HSE06+SOC run on distrontium diphosphate (space group Pnma), free carriers (electrons) finished: S (300 K, doping 1e+18 cm⁻³) = -406 μV K⁻¹, S (300 K, doping 1e+19 cm⁻³) = -215 μV K⁻¹, S (300 K, doping 1e+20 cm⁻³) = -70 μV K⁻¹
r2SCAN+SOC run on Ba3V4O13 (space group C2/c), electrons (remark: The electrons are so heavy that they may hop rather than move in bands, which the calculation assumes) finished: S (300 K, doping 1e+18 cm⁻³) = -742 μV K⁻¹, S (300 K, doping 1e+19 cm⁻³) = -543 μV K⁻¹, S (300 K, doping 1e+20 cm⁻³) = -344 μV K⁻¹, S (300 K, doping 1e+21 cm⁻³) = -139 μV K⁻¹